DFT results

Q: What does PBEsol+DMFT give for corundum-type manganese sesquioxide?
A: The maximum dynamically screened moment of a d shell in the paramagnetic state is 3.872 μ_B and the instantaneous d-shell moment (maximum over sites) is 3.997 μ_B.

Task: estimate the PBEsol+DMFT result for the point defect S_Ge (5-fold site) in high-temperature Ru2Ge3 (1 in 24).
Answer: maximum dynamically screened moment of a d shell in the paramagnetic state 0.159 μ_B and instantaneous d-shell moment (maximum over sites) 1.480 μ_B

Task: estimate the PBEsol+DMFT result for intermetallic TaVTi4Ga2 in I4/mmm (on the lattice of TaVMn4Ga2).
Answer: maximum dynamically screened moment of a d shell in the paramagnetic state 0.877 μ_B, instantaneous d-shell moment (maximum over sites) 1.996 μ_B and m*/m_band 1.403

Task: estimate the PBEsol+DMFT result for intermetallic MnAu4Mg3 in I4/mmm (+1.5% biaxial strain in the (001) plane).
Answer: maximum dynamically screened moment of a d shell in the paramagnetic state 3.685 μ_B and instantaneous d-shell moment (maximum over sites) 3.777 μ_B

Task: estimate the PBEsol+DMFT result for the neutral point defect v_Si (site 1 of 3) in C6 Si3 Ta2 Ti1 in P3m1 (36-atom cell).
Answer: maximum dynamically screened moment of a d shell in the paramagnetic state 0.088 μ_B and instantaneous d-shell moment (maximum over sites) 1.470 μ_B

Task: estimate the PBEsol+DMFT result for the point defect S_Te in scandium palladium telluride ScPd5Te in P4/mmm (1 in 4).
Answer: maximum dynamically screened moment of a d shell in the paramagnetic state 0.029 μ_B and instantaneous d-shell moment (maximum over sites) 0.688 μ_B

Q: What does PBEsol+DMFT give for Hf2Mn3Fe in R-3m (+1% uniaxial strain along [0001])?
A: The maximum dynamically screened moment of a d shell in the paramagnetic state is 0.781 μ_B, the instantaneous d-shell moment (maximum over sites) is 2.161 μ_B and the m*/m_band is 1.804.

Task: estimate the PBEsol+DMFT result for the titanium tantalum germanide TiTaGe in I4/mmm.
Answer: maximum dynamically screened moment of a d shell in the paramagnetic state 0.117 μ_B, instantaneous d-shell moment (maximum over sites) 1.627 μ_B and m*/m_band 1.111

Task: estimate the PBEsol+DMFT result for intermetallic MoCu3 in Pmmn.
Answer: maximum dynamically screened moment of a d shell in the paramagnetic state 0.570 μ_B, instantaneous d-shell moment (maximum over sites) 1.940 μ_B and m*/m_band 1.348

Q: What does PBEsol+DMFT give for Hf1 Mo1 S2 Te2 in P-3m1?
A: The maximum dynamically screened moment of a d shell in the paramagnetic state is 2.026 μ_B and the instantaneous d-shell moment (maximum over sites) is 2.546 μ_B.

Task: estimate the PBEsol+DMFT result for intermetallic NbRuCo4 in F-43m.
Answer: maximum dynamically screened moment of a d shell in the paramagnetic state 0.523 μ_B and instantaneous d-shell moment (maximum over sites) 1.742 μ_B

Task: estimate the PBEsol+DMFT result for the cesium rhodium fluoride Cs3RhF6 in R-3.
Answer: maximum dynamically screened moment of a d shell in the paramagnetic state 0.000 μ_B and instantaneous d-shell moment (maximum over sites) 0.795 μ_B

Q: What does PBEsol+DMFT give for the point defect Fe_Mn (next to 4 Co and 4 Mn) in inverse Heusler Mn2CoGa in F-43m (1 in 16)?
A: The maximum dynamically screened moment of a d shell in the paramagnetic state is 2.596 μ_B and the instantaneous d-shell moment (maximum over sites) is 2.991 μ_B.

Task: estimate the PBEsol+DMFT result for manganese mononitride (MnN) in I4/mmm.
Answer: maximum dynamically screened moment of a d shell in the paramagnetic state 3.282 μ_B and instantaneous d-shell moment (maximum over sites) 3.535 μ_B

Task: estimate the PBEsol+DMFT result for the calcium nickel ruthenium oxide CaNi2RuO6 in R3.
Answer: maximum dynamically screened moment of a d shell in the paramagnetic state 2.168 μ_B and instantaneous d-shell moment (maximum over sites) 2.578 μ_B

Task: estimate the PBEsol+DMFT result for intermetallic Fe3PtNi4 in C2/m (-4.5% biaxial strain in the (010) plane, other dimensions held).
Answer: maximum dynamically screened moment of a d shell in the paramagnetic state 1.970 μ_B and instantaneous d-shell moment (maximum over sites) 2.433 μ_B

Task: estimate the PBEsol+DMFT result for the (1 0 0) face of F1 P1 Ru1 Sr1 in P4/nmm (14.0 Å film).
Answer: maximum dynamically screened moment of a d shell in the paramagnetic state 0.123 μ_B, instantaneous d-shell moment (maximum over sites) 1.426 μ_B and m*/m_band 1.106

Task: estimate the PBEsol+DMFT result for intermetallic MnFe2Ni3 in C2/m.
Answer: maximum dynamically screened moment of a d shell in the paramagnetic state 3.371 μ_B and instantaneous d-shell moment (maximum over sites) 3.571 μ_B

Q: What does PBEsol+DMFT give for intermetallic Ta5Cr2 in R-3m?
A: The maximum dynamically screened moment of a d shell in the paramagnetic state is 0.303 μ_B, the instantaneous d-shell moment (maximum over sites) is 1.919 μ_B and the m*/m_band is 1.126.

Task: estimate the PBEsol+DMFT result for Ti2SiC in R3m.
Answer: maximum dynamically screened moment of a d shell in the paramagnetic state 0.078 μ_B, instantaneous d-shell moment (maximum over sites) 1.566 μ_B and m*/m_band 1.096

Task: estimate the PBEsol+DMFT result for FePd5Sb in P4/mmm.
Answer: maximum dynamically screened moment of a d shell in the paramagnetic state 3.058 μ_B and instantaneous d-shell moment (maximum over sites) 3.150 μ_B

Q: What does PBEsol+DMFT give for the iron silicide Fe5Si in P-3m1?
A: The maximum dynamically screened moment of a d shell in the paramagnetic state is 2.210 μ_B and the instantaneous d-shell moment (maximum over sites) is 2.533 μ_B.